With DFT (r2SCAN), we obtain for intermetallic FeRu$_{6}$Ga$_{5}$ (Cmmm, #65) an occupation n_4p per Ga atom of 2.1 and a mean energy of the filled gallium 4p states measured from the Fermi level of -3.94 eV.

With r2SCAN+rVV10, we obtain for intermetallic Ca$_{3}$Cu$_{2}$ (Cmc2$_{1}$, #36) an occupation n_3d per Cu atom of 9.9 and a mean energy of the filled copper 3d states measured from the Fermi level of -3.08 eV.

Calculations on Pb(VO)2(PO4)2 (P21/c) with r2SCAN+U yield an occupation n_6s per Pb atom of 1.9, a barycentre of the filled part of the Pb 6s band referenced to the valence band edge E$_{v}$ of -6.27 eV, an occupation n_6p per Pb atom of 0.7, a barycentre of the filled part of the Pb 6p band referenced to the valence band edge E$_{v}$ of -4.67 eV, an occupation n_3d per V atom of 3.0 and a barycentre of the filled part of the V 3d band referenced to the valence band edge E$_{v}$ of -3.35 eV.

With DFT (r2SCAN), we obtain for Hf$_{2}$Nb$_{4}$Ga$_{3}$C$_{3}$ (hafnium niobium gallium carbide) (C2/c, #15) an occupation n_5d per Hf atom of 2.9, a mean energy of the filled hafnium 5d states measured from the Fermi level of -3.16 eV, an occupation n_4d per Nb atom of 4.1, a mean energy of the filled niobium 4d states measured from the Fermi level of -3.23 eV, an occupation n_4s per Ga atom of 1.1 and a mean energy of the filled gallium 4s states measured from the Fermi level of -6.44 eV.